Computed values

r2SCAN predicts that ScZr2AlN (P4/mmm, No. 123) has a number of electrons in occupied 3d states per Sc atom of 1.8, a band center ε_3d − EF of occupied Sc states of -2.35 eV, a number of electrons in occupied 4d states per Zr atom of 2.9, a band center ε_4d − EF of occupied Zr states of -2.43 eV, a number of electrons in occupied 3p states per Al atom of 2.5 and a band center ε_3p − EF of occupied Al states of -2.46 eV.
r2SCAN+rVV10 predicts that C10H4AgN2S8 (Pnnm, No. 58) has a visible light transmittance of a 10 nm film of 92 %, a width of the energy range where the principal components of Re ε differ in sign of 0.29 eV and a mean ε2 over 800–2500 nm (interband only, no Drude term) of 2.4.
r2SCAN+rVV10 with HSE06 band edges gives I4/mmm Ba4Sb2O(101) on C2/c Y2SiO5(11-1) a valence band offset Ev(Ba4Sb2O) − Ev(Y2SiO5) of 3.95 eV and a conduction band offset Ec(Ba4Sb2O) − Ec(Y2SiO5) of -1.66 eV.
r2SCAN+D3(BJ) predicts that InAl3P2As2 (010) (Cm, No. 8) (6.0 Å thin film) has a surface electron affinity χ of 4.84 eV.
r2SCAN with HSE06's shift predicts that amorphous Ge47Te28Se25 (remark: a learned potential made the glass) has an optical constant n at 1550 nm of 4.136.
r2SCAN gives Sc2Pt4GaAl (Amm2, No. 38) an unscreened plasma energy of the conduction electrons of 4.30 eV, an unscreened plasma energy (minimum over polarisation directions) of 3.29 eV, a lowest plasmon excitation energy of 12.51 eV, a total solar absorptance of an opaque surface of 47 %, a visible light transmittance of a 10 nm film of 26 % and a width of the energy range where the principal components of Re ε differ in sign of 0.00 eV.
r2SCAN predicts that the (010) surface of BaTe2O6 (Cmcm) (ending in Ba over O and 4 O, from the bulk band edges) has a surface electron affinity χ of 0.80 eV.
r2SCAN+rVV10 gives the interface between TiN(001) and ScPO4(100) (zircon structure) (remark: this method failed a lab check: a work of adhesion's change between two substrates) an interfacial work of separation of 0.800 J m⁻², a work of adhesion (capped at twice the metal surface energy) of 0.803 J m⁻² and a wetting angle of 123 degrees.
r2SCAN+rVV10 gives the monoclinic Ta2Te3(20-1)/cubic HfO2(110) interface a minimum interfacial distance of 2.91 angstrom and a dipole potential step across the interface of -0.08 eV.
HSE06 gives Co2IrO6 (P-31m, No. 162) a calculated VBM–CBM gap of 1.12 eV.
r2SCAN + SOC gives NiRh2 (Cmcm, No. 63) a Ni orbital moment for magnetization along the b axis of 0.056 Bohr magnetons and an orbital moment per Ni atom (M ∥ a) of 0.058 Bohr magnetons.
r2SCAN gives HfInGa2 (P-4m2, No. 115) a volume per atom of 19.3 Å³/atom.
r2SCAN gives a self-trapped electron in kyawthuite (BiSbO4) (C2/c) (remark: no self-trapped carrier was found) a polaron self-trapping energy of 0.00 eV.
r2SCAN predicts that Sr2AuGa3Al4 (P-4m2, No. 115) has a wavelength of the dip in reflectivity of 720 nm and a R_min at the reflectivity dip of 50 %.
HSE06 gives Co2Al2PbSi (Imma) a volume per atom of 15.4 Å³/atom.
LDA gives orthorhombic MgSiN2 (Pna21) (+2.25% biaxial strain in the (100) plane) a volume per atom of 10.7 Å³/atom.